{"compound": "C8H10Cl6Mo2O5S", "space_group": "P-1", "method": "r²SCAN+rVV10", "cell volume V [Å³]": 867.8, "number of atoms in the cell": 64}
{"compound": "MgCd6O7", "space_group": "Imm2", "method": "DFT-r2SCAN", "unit-cell volume (28 atoms) [Å³]": 436.0}
{"compound": "SbB3O6", "space_group": "C2", "method": "DFT-r2SCAN", "unit-cell volume [Å³]": 221.0, "number of formula units Z": 2}
{"compound": "In4Al2N3As3", "space_group": "P3m1", "method": "DFT-PBEsol", "volume of the unit cell [Å³]": 233.8, "number of formula units Z": 1}